With r2SCAN+rVV10, we obtain for WP2O8 in P-3m1 a unit cell volume of 129.2 Å³, a number of atoms in the cell of 11 and a volume per atom of 11.75 Å³.
Calculations on Ta2Sr3O8 in R-3m with r2SCAN yield a volume of the conventional unit cell (hexagonal axes) of 613.5 Å³ and a number of formula units Z of 3.
With r2SCAN, we obtain for Co2TiGa in Fm-3m a cell volume V (16 atoms) of 196.8 Å³ and a volume per atom of 12.30 Å³.
Calculations on TiNiZnIn in F-43m with PBEsol yield a cell volume of 235.7 Å³ and a number of atoms in the cell of 16.
Calculations on ErOHSe in C2/m with r2SCAN+rVV10 yield a unit cell volume (16 atoms) of 249.8 Å³.
Calculations on VCsO3 in Pbcm with r2SCANh yield a volume of the unit cell of 386.6 Å³ and a number of atoms in the cell of 20.
Calculations on SnInMn3 in Pnma with PBE yield a conventional cell volume of 343.4 Å³, a number of formula units Z of 4 and a volume per atom of 17.17 Å³.
With r2SCAN, we obtain for AlScCa3Sb4 in P-43n a unit cell volume (Z = 8) of 2112 Å³ and a volume per atom of 29.33 Å³.
With r2SCAN, we obtain for SnSrK2I6 in P21/m a conventional cell volume of 1132 Å³ and a number of formula units Z of 2.
Calculations on W2Ca9O9 in P4/nmm with r2SCAN yield a unit cell volume of 560.8 Å³ and a number of atoms in the cell of 40.
Calculations on rutile GeO2 in P42/mnm with SevenNet-l3i5 (machine-learned potential) yield a unit cell volume of 58.38 Å³ and a number of atoms in the cell of 6.
With r2SCAN+rVV10, we obtain for ScSb3Te6 in P21/m a volume of the conventional unit cell of 645.0 Å³ and a number of formula units Z of 2.
With r2SCAN, we obtain for HfOsSi in P4/nmm a unit cell volume of 100.6 Å³ and a number of atoms in the cell of 6.
With HSE06, we obtain for Zn2Te3O8 in C2/c a volume of the conventional unit cell (Z = 4) of 788.3 Å³.
With LDA, we obtain for Ta3NbSi4 in Pmm2 a unit cell volume of 123.3 Å³ and a number of formula units Z of 1.
Calculations on KCuThS3 in Cmcm with HSE06 yield a volume of the conventional unit cell (Z = 4) of 609.8 Å³ and a volume per atom of 25.41 Å³.